Simulation summary

1. filled skutterudite CeFe4P12: r²SCAN with spin–orbit coupling (remark: The undoped crystal's own electrons and holes change the coefficient by 10 μV/K or more up to 10¹⁹ per cm³ at 600 K and up to 10²⁰ at 900 K, and the second set's often at heavier doping and lower temperature too. Those values hang on the gap, and on giving electrons and holes the same relaxation time. r2SCAN usually makes a gap too narrow) intrinsic σ/τ at 300 K 0.00082 ×10¹⁸ per Ω m s, intrinsic σ/τ at 600 K 0.22 ×10¹⁸ per Ω m s, intrinsic σ/τ at 900 K 1.5 ×10¹⁸ per Ω m s
2. orthorhombic YFe2Al3 (Cmcm): r2SCAN magnetic polarization J 0.44 T, Fermi-level spin polarization -16 %
3. tetragonal RbCs2TeF (P4/mmm): HLE17 harmonic average of the effective mass of holes over crystal directions 0.909 m_e
4. tetragonal Li2SrBi2 (P4/nmm): r²SCAN+rVV10, from the Fermi surface average unscreened plasma frequency 4.79 eV
5. orthorhombic YSe2S (Cmcm): r²SCAN+rVV10 dip position in the reflection spectrum 430 nm, reflectivity at the dip wavelength 42 %
6. monoclinic Hg2MgZn3S4Se2 (Pm): PBEsol max. Γ phonon freq. (computed cell) 343.4 cm⁻¹, mixing energy relative to HgZn2S2Se and HgMg2S2Se in the R3m structure 5.036 meV atom⁻¹
7. Na4OI2 (I4/mmm): r2SCAN maximum polar-mode LO frequency ω_LO 424 cm⁻¹
8. beta-SiB3, H interstitial (H_{i}): the study of a defect (r²SCAN, against HSE06's band edges) defect formation energy at mid-gap under the most favorable growth conditions 1.41 eV
9. rhombohedral Co2PtSi4 (R-3m): r2SCAN B_0 193 GPa
10. Ta2VRh (P42/mmc), W substituting for Ta, 1 in 16: SG4 mean density of states in a window of roughly ±0.4 eV centred on E_F 0.921 states/eV per atom
11. tetragonal ordered Mg0.8Zn0.2Y (P4/mmm), Y-site Ca (CaY) (site 2 of 3), 20% Ca-doped: HSE06 mean density of states in a window of roughly ±0.4 eV centred on E_F 0.744 states/eV per atom
12. monoclinic AsIF8 (C2/c): r²SCAN+rVV10 I NQCC (absolute value) 3758 MHz, max. NQR freq. (I) 1121 MHz
13. Rh2ZnAl (Fm-3m): r2SCAN real part of the dielectric function at 633 nm -0.89, imaginary part of the dielectric function at 633 nm 16
14. rhombohedral Sr3YIr8 (R3m): r2SCAN B_0 171 GPa
15. orthorhombic AsSe (P2_12_12_1): HSE06 calculated energy gap 1.34 eV [observed: AsSe (amorphous): optical gap 1.55 eV (298 K, glass; edge at 15% transmission, 0.178 cm thick (absorption about 8 cm-1), optical transmission)]
16. (110) monoclinic La2Fe2P2N surface (C2/m), 3.5 Å thick layer: PBEsol mean density of states in a window of roughly ±0.2 eV centred on E_F 0.791 states/eV per atom
17. alpha-Sn2P2O7: r2SCAN ΔH_f -2.04 eV atom⁻¹
18. monoclinic Hg3W4Mo2Se12 (C2/m): HSE06 calculated energy gap 0.87 eV
19. Y on CdZnTe2(110): r²SCAN with HSE06 band edges (remark: this method failed a lab check: a barrier's change between two contacts on one III–V crystal; this method failed a lab check: a barrier's change between two nitrides or other such compounds on Si or Ge) φ_Bn 0.09 eV, φ_Bp 1.39 eV
20. rhombohedral Zr2Zn16Al (R3m): r2SCAN mean ε2 over 800–2500 nm (interband only, no Drude term) 35
21. cubic IrAg7 (Fm-3m), P = 3 GPa: HSE06 calculated energy gap 0.00 eV
22. BaSrMgSbAs (Cmc21): HSE06 ε_inf 8.28, RI 2.88, optical birefringence 0.081, below-gap reflectance 0.234, electronic polarizability volume 28.0 Å³ per formula unit
23. trigonal Nb2CSeS (P3m1): r²SCAN+rVV10 mean atomic volume 16.7 Å³ per atom
24. monoclinic Ba3WO6 (C2/m): r2SCAN ν of the strongest IR band 308 cm⁻¹, integrated molar absorption coefficient of the strongest IR band 1805 km/mol, total infrared intensity 11282 km/mol, maximum polar-mode LO frequency ω_LO 674 cm⁻¹